{"formula": "SnGe5", "sg": "C2/m", "xc": "GFN1-xTB (tight binding)", "unit cell volume [Å³]": 611.3, "number of formula units Z": 4, "volume per atom [Å³]": 25.47}
{"formula": "Zr2Ti2PbAs", "sg": "I4mm", "xc": "GGA-PBEsol", "cell volume V (12 atoms) [Å³]": 228.9}
{"formula": "Ca2Mg12Mn4Rh9Pd8", "sg": "P-3m1", "xc": "r²SCAN", "cell volume (Z = 1) [Å³]": 568.8}
{"formula": "CaSmFeO4", "sg": "Aem2", "xc": "r²SCAN+U", "unit cell volume (Z = 4) [Å³]": 353.6}
{"formula": "Tl3BiF6", "sg": "P-6", "xc": "r²SCAN", "volume of the conventional unit cell [Å³]": 193.1, "number of atoms in the cell": 10}
{"formula": "In3As2Sb", "sg": "P3m1", "xc": "PET-OMat-S (machine-learned potential)", "cell volume V (6 atoms) [Å³]": 191.6}
{"formula": "Ca2Au3P", "sg": "R-3m", "xc": "GGA-PBEsol", "unit cell volume (hexagonal axes, 18 atoms) [Å³]": 354.9}
{"formula": "In2SbTe", "sg": "P4/mmm", "xc": "GGA-PBEsol", "volume of the unit cell [Å³]": 112.9, "number of formula units Z": 1}